As2MgNd2O2Zn in P-4m2
functional: a photovoltaic cell's simulation (drift-diffusion, with HSE06's gap and AMSET on r2SCAN's bands)
cell efficiency under the laser at 450 nm: 36.19 %
fill factor under the laser at 450 nm: 84 %
short-circuit current per watt under the laser at 450 nm: 324 mA/W
open-circuit voltage under the laser at 450 nm: 1.33 V